Simulation summary

K2NdTbSe4 (space group P2/m); r2SCAN+rVV10; E$_{form}$: -2.0 eV/atom
La$_3$Y$_3$Mg$_2$InAl$_3$ (space group Imm2); PET-OMat-S (machine-learned potential); E$_{form}$: -0.3 eV/atom
Au$_2$InGa (space group Pmmn); r2SCAN; E$_{form}$: -0.2 eV/atom
Mn$_2$Co$_3$Ga (space group Cmmm); PBEsol; E$_{form}$: -0.1 eV/atom
C15 LaMg2 (space group Fd-3m); r2SCAN; E$_{form}$: -0.1 eV/atom
V$_2$WPt$_8$ (space group C2/m); r2SCAN; E$_{form}$: -0.4 eV/atom
HfPt5Zn (space group P4/mmm); r2SCAN; E$_{form}$: -0.8 eV/atom
AgHf₂N (space group P6₃/mmc, hexagonal); OFR2; E$_{form}$: -1.0 eV/atom
TmMgIn (space group P$\bar{6}$2m); r2SCAN; E$_{form}$: -0.5 eV/atom
Rb2Cd2Te2S (space group C2/m); r2SCAN+rVV10; E$_{form}$: -1.0 eV/atom
TiBi (space group P63/mmc), started as P63/mmc; optB88-vdW (remark: doubtful: it includes the strain energy of another functional's geometry); E$_{form}$: -0.1 eV/atom
Mg₄SSeTe₂ (space group Amm2); PBEsol; E$_{form}$: -1.0 eV/atom
Tl2C2O4 (space group P21/c); r2SCAN; E$_{form}$: -1.1 eV/atom
CuHgSI (space group Pna2$_1$); r2SCAN+rVV10; E$_{form}$: -0.3 eV/atom
TaTiPd$_2$Cu$_2$Al$_2$ (space group P$\bar{4}$m2); PET-MAD-S 1.6 (machine-learned potential); E$_{form}$: -0.4 eV/atom
LuFeB4 (space group Pbam); r2SCAN; E$_{form}$: -0.6 eV/atom